Q: What does r2SCAN meta-GGA give for a (11-20) slab of Sc7NCl12 (#148)?
A: The surface ionization potential (IP) is 4.15 eV.

Q: What does r2SCAN meta-GGA give for CaRh2B2 (#70)?
A: The r.m.s. amplitude of vibration of calcium parallel to the a axis at 298 K is 0.094 Å, the √⟨u_b²⟩ of Ca at 298 K is 0.086 Å, the rms displacement of Ca along c at 298 K is 0.113 Å, the r.m.s. amplitude of vibration of rhodium parallel to the a axis at 298 K is 0.069 Å, the √⟨u_b²⟩ of Rh at 298 K is 0.062 Å and the rms displacement of Rh along c at 298 K is 0.065 Å.

Q: What does r²SCAN+U give for CsAlVF6 (#74)?
A: The Js is 0.26 T.

Task: estimate the r2SCAN meta-GGA result for Ba3Mg4Zn4 (Immm).
Answer: crystallographic density Dx 4.10 g/cc

Task: estimate the dielectric-dependent PBE0 result for amorphous Y0.8Al0.2O1.5 on Ge (remark: a learned potential made the glass; this method failed its lab check).
Answer: calculated band gap of the dielectric 6.095 eV

Task: estimate the r2SCAN meta-GGA result for Ca3InO (P63/mmc).
Answer: d ln M/d ln V 0.38 and bulk modulus −V(∂P/∂V) 43.5 GPa

Q: What does PET-MAD-S 1.6 (machine-learned potential) give for Nb4AuAlC2 (#187) (remark: without LO-TO splitting)?
A: The highest optical phonon frequency at Γ is 624 cm^-1.

Task: estimate the PBEsol on HSE06 bands + SOC result for Al3PAs2 (#119) ((001) biaxial strain, ε = -1%).
Answer: electron mobility (directional average, 300 K) 574.8 cm²/Vs, 300 K electron mobility averaged within the strain plane 508.3 cm²/Vs, μe at 300 K (⊥ strained plane) 707.9 cm²/Vs, hole mobility at 300 K averaged over x, y and z 265.9 cm²/Vs, mean in-plane hole mobility at 300 K (plane of strain) 296.7 cm²/Vs and hole mobility perpendicular to the strained plane at 300 K 204.3 cm²/Vs

Q: What does r2SCAN meta-GGA give for ZnSiAsP (#24)?
A: The clamped-ion permittivity ε∞ computed with the r2SCAN functional is 10.15.

Task: estimate the HSE06 hybrid DFT result for a Ti vacancy in a-TiO2 (site average) (remark: this method failed its lab check; a learned potential made the glass).
Answer: (3-/2-) triple acceptor level above the valence band 2.69 eV, (3-/2-) triple acceptor level below the conduction band 1.55 eV, (4-/3-) transition level above the valence band 1.49 eV, (4-/3-) transition level below the conduction band 2.75 eV, (4-/2-) transition level above the valence band 2.09 eV and (4-/2-) transition level below the conduction band 2.15 eV

Q: What does r²SCAN+rVV10 give for BiSe2 (C2/m) (at 300 K)?
A: The upper cut-off frequency enclosing 50% of the integrated spectral thermal conductivity κ(ω) is 26 cm^-1 and the upper cut-off frequency enclosing 90% of the integrated spectral thermal conductivity κ(ω) is 75 cm^-1.

Q: What does r²SCAN+rVV10 with HSE06 band edges give for a N substitutional on S in Rb6InP3S14 (#15) (crystallographic site 8f, atomic coordinates (0.13, 0.39, 0.24))?
A: The zero-phonon line (ZPL) for electron capture at q = 0 is 1.53 eV, the lattice reorganization energy λ (e⁻ capture, initial q = 0) is 0.88 eV, the mean phonon energy of the q → q − 1 electron-capture transition with q = 0 is 60 meV, the classical NMP barrier (e⁻ capture, initial charge state 0) is 0.12 eV, the photoluminescence peak energy for radiative recombination of a conduction-band electron with the defect in charge state 0 is 0.65 eV and the 300 K emission peak width (FWHM) for capture of a CBM electron by the 0 charge state is 0.60 eV.

Q: What does SCAN+rVV10 give for LaPtGe (#109) (remark: doubtful: it includes the strain energy of another functional's geometry)?
A: The formation energy per atom is -1.33 eV/atom.

Q: What does r²SCAN+D3 give for α-AgGaO2 (#166)?
A: The shear modulus (isotropic average) is 48.7 GPa, the Young's modulus of a randomly oriented polycrystal is 133 GPa, the aggregate Poisson's ratio is 0.366, the C11 is 267 GPa, the C12 is 96.1 GPa and the C13 is 82.2 GPa.

Task: estimate the r2SCAN meta-GGA result for SrAg5F8 (#119).
Answer: E_above_hull 42 meV/atom, E_coh 3.48 eV/atom and crystallographic density Dx 6.20 g/cc

Task: estimate the r²SCAN+rVV10 result for Ca6PtP2 (#189).
Answer: ωp 1.69 eV, r.m.s. Fermi speed 2.47 ×10⁵ m/s, λ × ρ0 52.0 ×10⁻¹⁶ Ω m², smallest intraband plasma frequency 0.85 eV, ħω_p (max) 2.66 eV and product of resistivity and electron mean free path along the most favourable axis 24.7 ×10⁻¹⁶ Ω m²

Q: What does r²SCAN+rVV10 give for a neutral Ag vacancy in AgMg2AlTe4 (#121) (under silver-rich conditions)?
A: The energy of formation is 1.13 eV.

Task: estimate the HSE06 hybrid DFT result for Li4Be3(PO4)3Cl (P-43n).
Answer: calculated band-gap energy 8.17 eV

Q: What does r2SCAN meta-GGA give for MgNi5P (#123)?
A: The net magnetization is 0.03 μB per atom.

Task: estimate the r2SCAN meta-GGA result for MnP-type IrSi (#62).
Answer: modulus of rigidity 96 GPa and Young's modulus E 252 GPa

Task: estimate the r2SCAN meta-GGA result for Ca3Zn(SeO3)4 (#88).
Answer: E_above_hull 0.0 meV/atom, E_coh 4.43 eV/atom and crystallographic density Dx 3.56 g/cc

Q: What does r²SCAN+rVV10 give for TlAcTe2 (R-3m)?
A: The DOS effective mass md* of the conduction band is 1.6 m0, the NC (300 K) is 5.1e+19 per cm³, the energy offset of the second conduction band from the first is 0.80 eV, the hole effective mass is 0.31 m0, the hole density-of-states effective mass is 0.29 m0 and the valence-band effective DOS at 300 K is 3.9e+18 per cm³.

Task: estimate the DFT (PBEsol) result for ZnAlSbTe (R3m).
Answer: V/N 28.6 Å^3/atom

Q: What does DFT (PBEsol) give for Yb2GdIn3 (#164) (remark: doubtful)?
A: The D(E) averaged from about 0.4 eV below to about 0.4 eV above EF is 3.929 states/eV per atom and the spin polarization near EF is -11.95 %.